Computed values

P63/m Nb3S4(10-10) on Pm-3m SrZrO3(110) / r2SCAN+rVV10 (remark: this method failed a lab check: work of separation) / ideal work of separation (W$_{sep}$) 1.24 J/m^2
C14 HfFe2 (space group P63/mmc), (20-21) surface / DFT-r2SCAN / surface energy 2.6 J/m^2
rhombohedral Rh$_{3}$Y$_{2}$Ca$_{2}$ (space group R-3m) / DFT-r2SCAN / bulk modulus K 62 GPa
K2TlBr3 (space group Immm), (010) surface, 9.8 Å film / DFT-r2SCAN / surface energy 0.1 J/m^2
trigonal InMnTlBr$_{6}$ (space group P-31c) / r2SCAN+U+rVV10 / electron DOS mass m$_{de}$ 0.83 m0 / conduction band effective density of states N$_{c}$ at 300 K 1.9e+19 per cm³ / splitting between the lowest CB and the next like-spin CB 0.06 eV / hole effective mass m$_{h}$* 1.3 m0 / hole DOS effective mass 2.2 m0 / effective density of states in the valence band at 300 K 8.4e+19 per cm³
tetragonal AlPtSr (space group P4/nmm) / DFT-r2SCAN / calculated energy gap 0.0 eV
Ba2ZrTaS6 (space group P21/c) / r2SCAN + spin-orbit coupling (remark: The undoped crystal's own electrons and holes change the coefficient by 10 μV/K or more up to 10²¹ per cm³ at 300 K, up to 10²¹ at 600 K and up to 10²¹ at 900 K, and the second set's often at heavier doping and lower temperature too. Those values, of which some even have their sign reversed, hang on the overlap, and on giving electrons and holes the same relaxation time. r2SCAN can close a real gap. HSE06 gives these bands no gap) / σ/τ (no doping, third principal direction, T = 300 K) 190 ×10¹⁸ per Ω m s / σ/τ (no doping, third principal direction, T = 600 K) 190 ×10¹⁸ per Ω m s / σ/τ (no doping, third principal direction, T = 900 K) 190 ×10¹⁸ per Ω m s
hexagonal W$_{2}$Cs$_{3}$Cl$_{9}$ (space group P6$_{3}$/mmc) / r2SCAN+U+rVV10 / hole eff. mass (ab plane) 3.7 m0